Simulation summary

When YRaKB₆O₁₂ in R3 is calculated with r2SCAN shifted to the HSE06 gap, the absorption threshold for vertical transitions at α = 1 μm⁻¹ is 7.39 eV, the calculated offset of the absorption onset above the band gap is 0.52 eV, the absorption threshold for vertical transitions at α = 10 μm⁻¹ is 8.33 eV, the direct absorption coefficient at 589 nm is 0.00 per μm and the theoretical maximum power conversion efficiency of a 0.5 μm thick solar cell from direct absorption is 0.0 %.
When Ta₃Al₅La₂Sr₆O₂₄ in R3̄m is calculated with r2SCAN shifted to the HSE06 gap, the absorption threshold for vertical transitions at α = 1 μm⁻¹ is 5.43 eV, the calculated offset of the absorption onset above the band gap is 0.39 eV, the absorption threshold for vertical transitions at α = 10 μm⁻¹ is 5.91 eV, the direct absorption coefficient at 589 nm is 0.00 per μm and the theoretical maximum power conversion efficiency of a 0.5 μm thick solar cell from direct absorption is 0.0 %.
When bismuth tungsten oxide in C2/m is calculated with r2SCAN shifted to the HSE06 gap, the absorption threshold for vertical transitions at α = 1 μm⁻¹ is 3.62 eV, the calculated offset of the absorption onset above the band gap is 0.42 eV, the absorption threshold for vertical transitions at α = 10 μm⁻¹ is 4.11 eV, the direct absorption coefficient at 589 nm is 0.00 per μm and the theoretical maximum power conversion efficiency of a 0.5 μm thick solar cell from direct absorption is 1.1 %.
We ran r2SCAN+U+rVV10 shifted to the HSE06 gap on CoLiRbCl₄ in P2₁/m and found that its absorption threshold for vertical transitions at α = 1 μm⁻¹ is 4.66 eV, its calculated offset of the absorption onset above the band gap is 0.16 eV, its absorption threshold for vertical transitions at α = 10 μm⁻¹ is 5.71 eV, its direct absorption coefficient at 589 nm is 0.00 per μm and its theoretical maximum power conversion efficiency of a 0.5 μm thick solar cell from direct absorption is 0.0 %.
We ran r2SCAN shifted to the HSE06 gap on AgH₂As₃O₉ in P1̄ and found that its absorption threshold for vertical transitions at α = 1 μm⁻¹ is 3.31 eV, its calculated offset of the absorption onset above the band gap is 0.56 eV, its absorption threshold for vertical transitions at α = 10 μm⁻¹ is 5.52 eV, its direct absorption coefficient at 589 nm is 0.00 per μm and its theoretical maximum power conversion efficiency of a 0.5 μm thick solar cell from direct absorption is 2.7 %.
When La2SeS2 in P-3m1 is calculated with r2SCAN+rVV10 shifted to the HSE06 gap, the absorption threshold for vertical transitions at α = 1 μm⁻¹ is 3.20 eV, the calculated offset of the absorption onset above the band gap is 0.23 eV, the absorption threshold for vertical transitions at α = 10 μm⁻¹ is 3.56 eV, the direct absorption coefficient at 589 nm is 0.00 per μm and the theoretical maximum power conversion efficiency of a 0.5 μm thick solar cell from direct absorption is 2.7 %.
We ran r2SCAN+rVV10 shifted to the HSE06 gap on ULa₂K₂S₆ in C2/m and found that its absorption threshold for vertical transitions at α = 1 μm⁻¹ is 3.54 eV, its calculated offset of the absorption onset above the band gap is 0.73 eV, its absorption threshold for vertical transitions at α = 10 μm⁻¹ is 4.53 eV, its direct absorption coefficient at 589 nm is 0.00 per μm and its theoretical maximum power conversion efficiency of a 0.5 μm thick solar cell from direct absorption is 2.4 %.
We ran r2SCAN shifted to the HSE06 gap on Li2ZnGeF6 in R3 and found that its absorption threshold for vertical transitions at α = 1 μm⁻¹ is 5.48 eV, its calculated offset of the absorption onset above the band gap is 0.21 eV, its absorption threshold for vertical transitions at α = 10 μm⁻¹ is 5.95 eV, its direct absorption coefficient at 589 nm is 0.00 per μm and its theoretical maximum power conversion efficiency of a 0.5 μm thick solar cell from direct absorption is 0.0 %.